Simulation summary

1. HfAuCuIn in F-43m: PET-OMat-S (machine-learned potential) lowest zone-center optical phonon frequency (negative if imaginary) 101.2 1/cm
2. HfNb2Mo3 in Cmmm: MACE-MPA-0 (machine-learned potential) lowest zone-center optical phonon frequency (negative if imaginary) 110.9 1/cm
3. NaRa2O6Br in Fm-3m, -1% isotropic strain within the (001) plane: HSE lowest zone-center optical phonon frequency (negative if imaginary) 90.49 1/cm
4. La2NiZn in Amm2, +3% isotropic strain within the (001) plane: r²SCAN lowest zone-center optical phonon frequency (negative if imaginary) 34.09 1/cm